DFT results

Q: What does optB88-vdW give for the Ptᵢ⁰ defect in HfPt₄Se₁₀ (space group P3̄m1, #164) (45-atom cell)?
A: The DOS near EF (about ±0.4 eV) is 0.202 states/eV per atom.

Q: What does r2SCAN meta-GGA give for Cs12K3Au4 (space group Im-3m)?
A: The lowest plasma energy Ep over electric-field directions is 1.37 eV, the intermediate-to-maximum principal plasma frequency ratio is 1, the solar absorptance of a flat surface is 64 %, the visible light transmission (VLT) at 10 nm film thickness is 89 %, the Q_LSP (−ε′/ε″) at 633 nm is 0.85 and the optical reflectivity at a wavelength of 633 nm is 42 %.